Simulation summary

When Ag3Al6CoNi2 [Pm] is calculated with DFT (PBEsol), the volume of the unit cell (12 atoms) is 164.5 Å³ and the volume per atom is 13.71 Å³.